Calculated properties

We ran r2SCAN+rVV10 on P2 S8 Ti1 (#118) (600 K) and found that its third-order anharmonic force in classically sampled thermal configurations as a percent of the harmonic force is 23, its percentage of the inverse lifetime of heat-carrying phonons due to four-phonon collisions is 22 and its off-diagonal contribution to lattice thermal conductivity in percent is 41.

We ran r2SCAN+rVV10 on beta-HfNBr (R-3m) (at 600 K) and found that its third-order anharmonic force in classically sampled thermal configurations as a percent of the harmonic force is 18, its percentage of the inverse lifetime of heat-carrying phonons due to four-phonon collisions is 14 and its off-diagonal contribution to lattice thermal conductivity in percent is 2.

When GaAlO3 (Pna21) (at 300 K) is calculated with r2SCAN meta-GGA, the third-order anharmonic force in classically sampled thermal configurations as a percent of the harmonic force is 13, the percentage of the inverse lifetime of heat-carrying phonons due to four-phonon collisions is 10 and the off-diagonal contribution to lattice thermal conductivity in percent is 17.

We ran r2SCAN meta-GGA on Cu1 Nb3 O8 (#14) (300 K) and found that its third-order anharmonic force in classically sampled thermal configurations as a percent of the harmonic force is 16, its percentage of the inverse lifetime of heat-carrying phonons due to four-phonon collisions is 13 and its off-diagonal contribution to lattice thermal conductivity in percent is 37.

We ran r2SCAN meta-GGA on hexagonal elpasolite Cs2NaAlF6 (R-3m) (at 300 K) and found that its third-order anharmonic force in classically sampled thermal configurations as a percent of the harmonic force is 20, its percentage of the inverse lifetime of heat-carrying phonons due to four-phonon collisions is 12 and its off-diagonal contribution to lattice thermal conductivity in percent is 13.

When alpha-Li7VN4 (300 K) is calculated with r2SCAN meta-GGA, the third-order anharmonic force in classically sampled thermal configurations as a percent of the harmonic force is 16, the percentage of the inverse lifetime of heat-carrying phonons due to four-phonon collisions is 13 and the off-diagonal contribution to lattice thermal conductivity in percent is 17.

We ran r2SCAN+U on F6 Mo1 W1 (#148) (600 K) and found that its third-order anharmonic force in classically sampled thermal configurations as a percent of the harmonic force is 28, its percentage of the inverse lifetime of heat-carrying phonons due to four-phonon collisions is 24 and its off-diagonal contribution to lattice thermal conductivity in percent is 15.

We ran r2SCAN meta-GGA on Li4Be3(PO4)3Cl (P-43n) (at 600 K) and found that its third-order anharmonic force in classically sampled thermal configurations as a percent of the harmonic force is 20, its percentage of the inverse lifetime of heat-carrying phonons due to four-phonon collisions is 11 and its off-diagonal contribution to lattice thermal conductivity in percent is 13.

We ran r2SCAN+rVV10 on La1 Mg3 Sb3 (#148) (600 K) and found that its third-order anharmonic force in classically sampled thermal configurations as a percent of the harmonic force is 29, its percentage of the inverse lifetime of heat-carrying phonons due to four-phonon collisions is 10 and its off-diagonal contribution to lattice thermal conductivity in percent is 9.

When O6 V1 Y3 (#36) (600 K) is calculated with r2SCAN+U, the third-order anharmonic force in classically sampled thermal configurations as a percent of the harmonic force is 21, the percentage of the inverse lifetime of heat-carrying phonons due to four-phonon collisions is 9 and the off-diagonal contribution to lattice thermal conductivity in percent is 28.

When K2Ni(CO3)2·4H2O (#14) (300 K) is calculated with r2SCAN+U+rVV10, the third-order anharmonic force in classically sampled thermal configurations as a percent of the harmonic force is 17.